Computed values

NbAlO4 (I41md, tetragonal), +2.25% shear strain between [001] and [100]
functional: DFT-r2SCAN
computed minimum direct band gap: 2.610 eV

AgAu5 (P-62m, hexagonal), +2.25% shear strain between [0001] and [11-20]
functional: EAM (force field)
frequency of the lowest Γ-point optical mode (negative values denote imaginary frequencies): 50.47 cm⁻¹

C20H16Cl2O4 (P-1)
functional: r2SCAN+rVV10
energy above the ground-state hull: 241 meV atom⁻¹
cohesive energy: 5.09 eV per atom
mass per unit volume: 1.56 g/cm3

AlFr3H6 (Fm-3m, cubic)
functional: DFT-r2SCAN
density-of-states mass of conduction electrons: 0.93 m_0
CB effective density of states at 300 K: 2.3e+19 cm⁻³
energy separation to the next conduction band: 1.35 eV
hole eff. mass: 1.1 m_0
hole density-of-states effective mass: 8.8 m_0
effective density of states in the valence band at 300 K: 6.5e+20 cm⁻³

Pd2Sb (Cmc21)
functional: r2SCAN + SOC
remark: The undoped crystal's own electrons and holes change the coefficient by 10 μV/K or more up to 10²¹ per cm³ at 300 K, up to 10²¹ at 600 K and up to 10²¹ at 900 K, and the second set's often at heavier doping and lower temperature too. Those values, of which some even have their sign reversed, hang on the overlap, and on giving electrons and holes the same relaxation time. HSE06 gives these bands no gap
thermopower S (undoped, a direction, 300 K): -1 μV/K
thermopower S (undoped, a direction, 600 K): 2 μV/K
thermopower S (undoped, a direction, 900 K): 5 μV/K
undoped b-axis Seebeck coefficient at 300 K: 4 μV/K
undoped b-axis Seebeck coefficient at 600 K: 11 μV/K
undoped b-axis Seebeck coefficient at 900 K: 19 μV/K

Sn6Pd4La3 (Pnma, orthorhombic)
functional: DFT-r2SCAN
Sn 5s PDOS per atom integrated over occupied states: 1.4
occupied Sn 5s band centre relative to E_F: -7.50 eV
Sn 5p PDOS per atom integrated over occupied states: 2.7
occupied Sn 5p band centre relative to E_F: -2.73 eV

CuC3NH4I (P-1, triclinic), vacant I site (VI)
functional: DFT-HSE06
remark: further charges may be stable
(+1/−1) transition level above the valence band: 1.89 eV
(+1/−1) transition level below the conduction band: 0.14 eV

IrAg2F7 (C2/c, monoclinic)
functional: r2SCAN shifted to the HSE06 gap
computed absorption onset relative to the band gap: 0.03 eV
α at 589 nm (direct transitions only): 0.00 per μm
η_max of an ideal 0.5 μm thick solar cell (direct transitions only): 10.8 %

Mn11Nb2ZrHf5 (Pm, monoclinic)
functional: DFT-r2SCAN
heat of formation: -0.13 eV per atom

Sn2Cu5Pd (Pmm2, orthorhombic)
functional: DFT-r2SCAN
mass per unit volume: 9.538 g/cm3
avg. NN distance r_NN: 2.643 Å
lattice parameter a: 4.356 Å
b lattice parameter: 5.547 Å
cell length c: 4.767 Å
average distance from the Pd site to its 12 nearest neighbors: 2.759 Å

berlinite (AlPO4) (P3121, trigonal), free carriers (electrons)
functional: HSE06 + SOC
S (600 K, doping 1e+18 cm⁻³): -496 μV/K
S (600 K, doping 1e+19 cm⁻³): -300 μV/K
S (600 K, doping 1e+20 cm⁻³): -126 μV/K

Sr4N2HI (R-3m, rhombohedral)
functional: optB88-vdW
computed minimum direct band gap: 2.035 eV